[hybrid DFT (HSE06)] α-Bi2O3 [P2_1/c, No. 14]: calculated direct gap E_g,dir = 3.547 eV [observed: Bi2O3 (β, tetragonal, P-421c): band gap 2.58 eV]
[hybrid DFT (HSE06)] BrO4Y3 [P4/mmm, No. 123]: calculated direct gap E_g,dir = 3.511 eV
[DFT-PBEsol] GeLi2RaSe4 [I-42m, No. 121], (001) plane strained biaxially by -1.6%: calculated direct gap E_g,dir = 1.307 eV
[hybrid DFT (HSE06)] Li2RhO2F [P-3m1]: calculated direct gap E_g,dir = 3.747 eV, hole effective mass m_h* harmonically averaged over directions = 4.265 m0
[evGW@r2SCAN] Ag2HgCl2Br2 [C2], +3.38% shear strain between [001] and [010]: calculated direct gap E_g,dir = 3.587 eV
[rev-vdW-DF2] Al2AsIn2P3 [Pmm2, No. 25]: calculated direct gap E_g,dir = 1.089 eV
[r2SCAN+D3(BJ)] In2Al3N5 [R3m]: calculated direct gap E_g,dir = 1.403 eV
[GW (G0W0 from HSE06)] C20H20S2 [P-1, No. 2], at 2 GPa: calculated direct gap E_g,dir = 4.482 eV
[DFT (r2SCAN)] CdGaInSe2Te2 [C2, No. 5], -2.4% strain applied along the [001] axis: calculated direct gap E_g,dir = 1.388 eV
[B3LYP] Ba3O9Ti2Zr [Cmmm, No. 65], at 6 GPa: calculated direct gap E_g,dir = 4.062 eV
[hybrid DFT (HSE06)] Ge3S2Sn2Te3 [Cm, No. 8], +1% strain applied along the [100] axis: calculated direct gap E_g,dir = 0.843 eV, strain energy = 0.201 meV atom⁻¹, stress along the uniaxial loading direction (positive for tension) = 0.234 GPa
[rev-vdW-DF2] Ge2SeTe [Pmn21]: calculated direct gap E_g,dir = 0.444 eV
[HISS+SOC] Li3NbO4 [I4/mmm, No. 139], at 4.5 GPa: calculated direct gap E_g,dir = 3.459 eV
[hybrid DFT (HSE06)] AgF6PtTl [P312, No. 149]: calculated direct gap E_g,dir = 3.558 eV, hole effective mass m_h* harmonically averaged over directions = 2.819 m0
[hybrid DFT (HSE06)] AgCuGeHgSe4 [I-4, No. 82], (100) plane strained biaxially by -1%: calculated direct gap E_g,dir = 0.391 eV
[HSE12s] AuInZr [F-43m, No. 216]: calculated direct gap E_g,dir = 0.794 eV
[mTASK] GeSb2Te4 [R3m, No. 160]: calculated direct gap E_g,dir = 0.201 eV
[r2SCAN+rVV10] BGaNP [Pmc2_1, No. 26]: calculated direct gap E_g,dir = 0.846 eV
[hybrid DFT (HSE06)] AuCsO8S2 [P-1, No. 2], keeping the RbAuS2O8 lattice: calculated direct gap E_g,dir = 3.755 eV
[HISS] N2NbOY [Pmc2_1, No. 26], (010) facet, thickness t = 18.5 Å: calculated direct gap E_g,dir = 3.764 eV
[DFT (r2SCAN)] BaNb4O12Sr [P2/m, No. 10]: calculated direct gap E_g,dir = 3.567 eV [observed: Ba0.5Sr0.5Nb2O6 (alloy, P4bm): smallest direct gap 4.4 eV (photoelectrolysis quantum efficiency)]
[SOGGA11-X] GeSi3 [P-6m2, No. 187], (0001) plane strained biaxially by -3%: calculated direct gap E_g,dir = 3.704 eV
[hybrid DFT (HSE06)] LaLuCu2O2Se2 [P4mm]: calculated direct gap E_g,dir = 2.067 eV
[HSE12s] Sr2ZnNAs [P21/m], (100) surface, 6.5 Å film: calculated direct gap E_g,dir = 0.901 eV